| Formula | Symmetry | Functional | Absorption cross section per unit volume of a small sphere in water from 400 to 700 nm [μm²/μm³] | Absorption cross section per unit volume of a small sphere in water from 700 to 1350 nm [μm²/μm³] |
|---|---|---|---|---|
| SnGa2Y2 | Cmmm | r2SCAN | 15 | 5.3 |
| Au4AgY5 | P4/mmm | r2SCAN | 31 | 6.4 |